Computed values

Formula	Space group	System	measured	Functional	Result
suzukiite (BaVSi₂O₇)	-	at 600 K	-	r²SCAN+U	lattice thermal conductivity 3.4 W/m·K; lattice thermal conductivity κ_pure of isotopically pure material 3.4 W/m·K; lattice thermal conductivity at a grain size of 100 nm 2.8 W/m·K; phonon thermal diffusivity 1.2 mm²/s; isochoric heat capacity per unit volume 2.74 MJ/(m³ K); specific-heat-weighted anharmonic phonon linewidth in percent of frequency 3.6
orthorhombic perovskite potassium niobate	-	-	density = 4630 kg/m³ (single crystal)	r²SCAN+rVV10	calculated density 4.65 g/cm3; energy above the lowest-energy combination of other phases -90 meV atom⁻¹; cohesive energy per atom 6.06 eV per atom
TaSbO₅	C2/c	at 300 K	-	r2SCAN	phonon frequency below which 50% of the heat is carried 103 cm^-1; phonon frequency below which 90% of the heat is carried 301 cm^-1
In₂P₁₂N₂₁	C2/m	-	-	r2SCAN	calculated bandgap 3.27 eV